{"formula": "ZrSiAs", "sg": "P4/nmm", "xc": "r²SCAN", "formation energy [eV per atom]": -0.82}
{"formula": "W3Te2Se4", "sg": "P-6m2, No. 187", "case": "Sm dopant on a W site, Wyck. 2h, x/a = 1/3, y/b = 2/3, z/c = 0.33, growth limit with the lowest defect E_f", "xc": "r2SCAN+rVV10 with HSE06 band edges", "remark": "further charges may be stable", "formation energy with Fermi level at valence band top (charge +1) [eV]": 3.74, "formation energy with Fermi level at valence band top (charge 0) [eV]": 3.67, "formation energy with Fermi level at valence band top (charge -1) [eV]": 3.79}